Simulation summary

Q: What does HSE06 give for C32H20Cu2Mo4N4O17 (P-1)?
A: The sizes of the largest moments within atomic spheres (Cu) is 0.74 μB.

Q: What does HSE06 give for Sr3NdTi4O12 (Pm) (remark: 4f moments left out)?
A: The sizes of the largest moments within atomic spheres (Ti) is 0.18 μB.

Task: estimate the HSE06 result for LiMn3Ti2O10 (P1).
Answer: sizes of the largest moments within atomic spheres (Mn) 3.30 μB

Task: estimate the HSE06 result for CsPbNiF6 (P312).
Answer: sizes of the largest moments within atomic spheres (Ni) 1.79 μB, sizes of the largest moments within atomic spheres (Pb) 0.19 μB and sizes of the largest moments within atomic spheres (F) 0.13 μB

Task: estimate the HSE06 result for pyroxmangite (manganese metasilicate).
Answer: sizes of the largest moments within atomic spheres (Mn) 4.27 μB

Task: estimate the HSE06 result for Li2SrUCl8 (Cmmm).
Answer: sizes of the largest moments within atomic spheres (U) 1.86 μB

Task: estimate the HSE06 result for Y4NiCr3O12 (P-1).
Answer: sizes of the largest moments within atomic spheres (Cr) 2.42 μB and sizes of the largest moments within atomic spheres (Ni) 1.68 μB

Task: estimate the HSE06 result for CrZrF6 (I4/mmm).
Answer: sizes of the largest moments within atomic spheres (Cr) 3.18 μB

Q: What does HSE06 give for UPuO4 (R-3m)?
A: The sizes of the largest moments within atomic spheres (Pu) is 3.75 μB and the sizes of the largest moments within atomic spheres (U) is 1.67 μB.

Task: estimate the HSE06 result for CoSn2O5 (Cmcm).
Answer: sizes of the largest moments within atomic spheres (Co) 2.57 μB

Q: What does HSE06 give for C6H4Cl2CuN2 (P21/c)?
A: The sizes of the largest moments within atomic spheres (Cu) is 0.68 μB and the sizes of the largest moments within atomic spheres (Cl) is 0.12 μB.

Task: estimate the HSE06 result for PbCuNiF6 (P-31c).
Answer: sizes of the largest moments within atomic spheres (Ni) 1.75 μB and sizes of the largest moments within atomic spheres (Cu) 0.83 μB